Calculated properties

When LiNaSeO₄ [#148] (temperature: 300) is calculated with Boltzmann equation in PET-MAD, on a structure that the potential relaxed and DFT didn't, the MLIP-predicted mean relative line width of the phonon modes at room temperature from the Peierls-Boltzmann equation is 10.5 %.